Simulation summary

Compound & Space group & Functional & Axial thermal expansivity (1/a)(da/dT) at 300 K [ppm/°C] & b-axis CTE at 300 K [ppm/°C] & Lattice thermal expansion coefficient (1/c)(dc/dT) at 300 K [ppm/°C] & observed \\
\hline
famatinite-type Cu3SbSe4 & - & r²SCAN & 11.0 & 11.0 & 11.0 & linear thermal expansion coefficient = 12.4 10⁻⁶/K (300 K) \\
BiTi2 & I4/mmm & r²SCAN & 1.9 & 1.9 & 19.3 & - \\
Ir3Zr5 & P63/mcm & r²SCAN & 6.6 & 6.6 & 18.8 & - \\
Ca5Si3 & I4/mcm & r²SCAN & 14.8 & 14.8 & 12.6 & - \\